Simulation summary

## NiS4Ti2 (C2/m)
DFT-r2SCAN results
largest atomic moment: 0.85 μB
magnetisation: 0.02 T
size of the spin polarisation at Fermi level: 55 %

## defect pyrochlore O13Pb4Ru4
DFT-r2SCAN results
largest atomic moment: 1.06 μB
magnetisation: 0.00 T
size of the spin polarisation at Fermi level: 0.00 %
lead of parallel spins over the best other order: -131 meV per magnetic atom

## CrF7Mo (P-1)
HSE06+D3 results
remark: the magnetic order is undecided
largest atomic moment: 2.42 μB
magnetisation: 0.00 T
lead of parallel spins over the best other order: -13 meV per magnetic atom

## HfZr3N2 (P-3m1)
DFT-r2SCAN results
remark: the magnetic order is undecided
largest atomic moment: 0.06 μB
magnetisation: 0.09 T
size of the spin polarisation at Fermi level: 20 %